Rb4KF6 (R-3c) by r²SCAN -> heat of formation -2.59 eV/atom
CSi3 (Cm) by HSE -> heat of formation 0.16 eV/atom
Ru2CoNi2Al3 (R3m) by vdW-DF-cx (remark: doubtful: it includes the strain energy of another functional's geometry) -> heat of formation -0.44 eV/atom
wurtzite InN (P63mc) by PBE+D3 -> heat of formation 0.04 eV/atom [experiment: formation enthalpy = -4.8 kcal/mol, or -0.104 eV/atom (298 K)]
NiRh2S2 (Ibam) by r²SCAN -> heat of formation -0.36 eV/atom
TlLa2NiO6 (P21/c) by r²SCAN+U -> heat of formation -2.34 eV/atom
ZnCuAg3 (Cm) by HSE (remark: doubtful: it includes the strain energy of another functional's geometry) -> heat of formation 0.01 eV/atom
Rb2FeO4 (Cmcm), FM ordering by MS2 (remark: doubtful: it includes the strain energy of another functional's geometry) -> heat of formation -1.51 eV/atom
MnAl2 (Cmcm) by r²SCAN -> heat of formation -0.27 eV/atom
SrW5Si3 (Imma) by r²SCAN -> heat of formation -0.15 eV/atom
LaAuAl5Ga (P4mm) by LDA (remark: doubtful: it includes the strain energy of another functional's geometry) -> heat of formation -0.46 eV/atom
Cs2BiOF5 (I4mm) by optB88-vdW (remark: doubtful: it includes the strain energy of another functional's geometry) -> heat of formation -2.33 eV/atom